Formula  Space group  Method  Result
Rb4BaPu3O12  Im-3m  DFT-r2SCAN  effective valence band density of states (300 K) 3.7e+19 per cm³; splitting between the top valence band and the next same-spin band 0.25 eV; E_VBM − E_VBM(opposite spin) 1.13 eV
Rb2PdAuO4  Amm2  DFT-r2SCAN  effective valence band density of states (300 K) 9.9e+19 per cm³; splitting between the top valence band and the next same-spin band 0.03 eV; E_VBM − E_VBM(opposite spin) 0.23 eV
CrSiTe3  R-3  r2SCAN+rVV10  effective valence band density of states (300 K) 5e+19 per cm³; splitting between the top valence band and the next same-spin band 0.00 eV; E_VBM − E_VBM(opposite spin) 0.11 eV
BaCaVO(PO4)2  P21/c  r2SCAN+U  effective valence band density of states (300 K) 7.6e+20 per cm³; splitting between the top valence band and the next same-spin band 0.00 eV; E_VBM − E_VBM(opposite spin) 1.42 eV
La[B(OH)4](SO4)·H2O  P-1  r2SCAN+rVV10  effective valence band density of states (300 K) 2e+21 per cm³; ΔE(VB1–VB2) 0.00 eV
Rb3MnO4  C2  r2SCAN+U  effective valence band density of states (300 K) 6.4e+20 per cm³; splitting between the top valence band and the next same-spin band 0.03 eV; E_VBM − E_VBM(opposite spin) 1.17 eV
Fr2RbGdF6  Fm-3m  DFT-r2SCAN  effective valence band density of states (300 K) 3.4e+21 per cm³; splitting between the top valence band and the next same-spin band 0.00 eV; E_VBM − E_VBM(opposite spin) 0.91 eV
CrNbMoO6  C2/c  r2SCAN+U  effective valence band density of states (300 K) 8.2e+19 per cm³; splitting between the top valence band and the next same-spin band 0.08 eV; E_VBM − E_VBM(opposite spin) 1.70 eV
Mn2AlCr3Se8  R-3m  DFT-r2SCAN  effective valence band density of states (300 K) 4.8e+19 per cm³; splitting between the top valence band and the next same-spin band 0.00 eV; E_VBM − E_VBM(opposite spin) 1.01 eV
SrMnO4  P2_1/c  r2SCAN+U  effective valence band density of states (300 K) 2.1e+20 per cm³; splitting between the top valence band and the next same-spin band 0.00 eV; E_VBM − E_VBM(opposite spin) 1.41 eV
Rb2CeU2Se6  C2/m  r2SCAN+rVV10  effective valence band density of states (300 K) 3.8e+20 per cm³; splitting between the top valence band and the next same-spin band 0.03 eV; E_VBM − E_VBM(opposite spin) 1.82 eV
C16H30N2NiO10  P-1  r2SCAN+rVV10  effective valence band density of states (300 K) 2.9e+20 per cm³; splitting between the top valence band and the next same-spin band 0.08 eV; E_VBM − E_VBM(opposite spin) 0.16 eV
Ca2YbSbO6  Pc  DFT-r2SCAN  effective valence band density of states (300 K) 2.7e+20 per cm³; splitting between the top valence band and the next same-spin band 0.00 eV; E_VBM − E_VBM(opposite spin) 0.22 eV